First-principles data

Q: What does r2SCAN meta-GGA give for BaPdPt (space group Imma)?
A: The lightness in the CIE L*a*b* color space is 79, the a* (CIELAB colour) is -6, the CIE 1976 b* coordinate is 11 and the CIE 1976 a,b chroma is 13.

Task: estimate the HSE12+SOC result for CsYHgF6 (space group P312) (+1% uniaxial strain along [0001]).
Answer: calculated smallest direct gap 5.913 eV

Q: What does r²SCAN+U give for Cs₂CoO₃ (space group Cmce, no. 64)?
A: The separation of the two highest valence bands in the VBM spin channel is 0.00 eV.

Q: What does r²SCAN+rVV10 give for F-43m BeSe(110) on P3221 SiO2(10-10)?
A: The closest atomic contact across the interface is 1.46 Å.

Task: estimate the r2SCAN meta-GGA result for NbFe₄Au (space group F4̄3m, no. 216).
Answer: volume 13.5 Å³ per atom

Q: What does HSE06 + SOC give for the Ge₀.₆₅₆₂₅Si₀.₃₄₃₇₅/Ge₀.₈₇₅Si₀.₁₂₅ heterojunction on Si₀.₂₅Ge₀.₇₅(001)?
A: The conduction band discontinuity ΔEc (positive if higher in Ge0.875Si0.125) is 0.158 eV, the valence band discontinuity ΔEv (positive if higher in Ge0.65625Si0.34375) is -0.188 eV, the calculated Eg(Si₀.₃₄₃₇₅Ge₀.₆₅₆₂₅) is 0.886 eV and the calculated Eg(Si₀.₁₂₅Ge₀.₈₇₅) is 0.856 eV.

Q: What does r²SCAN+rVV10 give for LaMgBi₂ (space group P4/mmm, no. 123)?
A: The density of states at the Fermi level is 0.52 per eV per atom.

Q: What does r2SCAN meta-GGA give for Ba2PdAu7 (space group P-4m2)?
A: The unscreened intraband plasma energy is 3.21 eV, the lowest of the three principal unscreened plasma energies is 2.90 eV, the Q_LSP (−ε′/ε″) at 633 nm is 0.09, the solar absorptivity of the opaque material is 45 %, the luminous transmittance of a 10 nm thick film is 39 % and the hyperbolic bandwidth is 0.00 eV.

Task: estimate the HSE06 hybrid DFT result for LiCuO₂ (space group C2/m, no. 12).
Answer: calculated minimum direct band gap 2.81 eV

Q: What does r2SCAN meta-GGA give for the (110) surface of Ca2Mg2Hf3ZrO12 (space group P41)?
A: The surface energy per unit area is 1.54 J m⁻².

Q: What does HSE06 hybrid DFT give for Sm(Zn) in MgZn₃Se₄ (space group P4̄3m, no. 215) (remark: 4f levels left out)?
A: The transition level ε(+1/0) measured from the VBM is 2.61 eV and the transition level ε(+1/0) measured down from the CBM is 0.03 eV.

Q: What does r2SCAN meta-GGA give for CaBi₂O₆ (space group P3̄1m, no. 162)?
A: The bulk elastic modulus is 91 GPa.

Q: What does r2SCAN meta-GGA give for TaPd₂Pt (space group I4/mmm, no. 139)?
A: The bulk elastic modulus is 248 GPa.

Task: estimate the r2SCAN meta-GGA result for FeNi₃ (space group Pmmn, no. 59).
Answer: shortest Ni–Ni distance 2.46 Å and distance between the nearest iron and nickel atoms 2.48 Å

Q: What does r²SCAN+U give for Fe₄OF₆ (space group P4₂/nmc, no. 137)?
A: The conduction-band effective mass is 0.50 m_e.

Q: What does r²SCAN+rVV10 give for CaTiSb₃ (space group Pbcm, no. 57)?
A: The density of states at the Fermi level is 0.60 per eV per atom.